Mn2PBr (space group R3m, rhombohedral) | LDA (remark: another spin order may be lower) | net magnetic moment: 2.10 μB per formula unit
Fe5Ni4Si3 (space group Imm2) | optPBE-vdW (remark: another spin order may be lower) | net magnetic moment: 12.27 μB per formula unit
ZrNb2NiB4 (space group Pmmm, orthorhombic) | r2SCAN | net magnetic moment: 0.00 μB per formula unit
CsNaVSe3 (space group Cmcm, orthorhombic) | r²SCAN+rVV10 (remark: the magnetic order is undecided) | net magnetic moment: 1.00 μB per formula unit
orthorhombic LuFeO3 (space group Pnma) | vdW-DF3-opt2 (remark: in its own antiferromagnetic order) | net magnetic moment: 0.00 μB per formula unit
NiZr3S6 (space group R-3, rhombohedral) | r2SCAN | net magnetic moment: 0.00 μB per formula unit
V2Ni3P2O14 (space group P-1, triclinic) | PBE+U (remark: another spin order may be lower) | net magnetic moment: 4.0 μB per formula unit
PbYbF4 (space group I4_1/amd, tetragonal) | HSE06 | net magnetic moment: 0.00 μB per formula unit
WOsB2 (space group Pmc2_1, orthorhombic) | r2SCAN | net magnetic moment: 0.00 μB per formula unit
K2Na3B3 (space group P4mm, tetragonal) | r2SCAN (remark: the magnetic order is undecided) | net magnetic moment: 0.06 μB per formula unit
Ti3MoC4 (space group P63/mmc) | r2SCAN | net magnetic moment: 0.00 μB per formula unit
chromic arsenate (space group Cmcm, orthorhombic) | r2SCAN (remark: not the ground state) | net magnetic moment: 3.0 μB per formula unit